Q: What does r2SCAN give for the (101) surface of SrCd2Ga2 in #139?
A: The E_surf is 0.92 J/m2.

Q: What does r2SCAN give for the (11-20) surface of CaPdCuGa in #160 (t_film = 4.3 Å)?
A: The E_surf is 1.05 J/m2.

Q: What does r²SCAN+rVV10 give for the (100) surface of La6Ge2Te3Se in #12 (La-terminated, with LaGeTe beneath)?
A: The E_surf is 0.77 J/m2.

Q: What does r2SCAN give for the (010) surface of SrAl2S4 in Cccm (ending in half a plane of Sr over S)?
A: The E_surf is 0.48 J/m2.

Q: What does r2SCAN give for the (201) surface of Li2In2GeSe6 in #9?
A: The E_surf is 0.34 J/m2.

Q: What does r²SCAN+rVV10 give for the (101) surface of Hg2ZnTe3 in #9?
A: The E_surf is 0.31 J/m2.

Task: estimate the r2SCAN result for the (110) surface of Heusler Ni2MnSn in Fm-3m (ending in Ni2MnSn over Ni2MnSn).
Answer: E_surf 1.34 J/m2

Q: What does HSE06 give for the (001) surface of NiPt in #141 (t_film = 3.8 Å) (remark: doubtful: it includes the strain energy of another functional's geometry)?
A: The E_surf is 1.84 J/m2.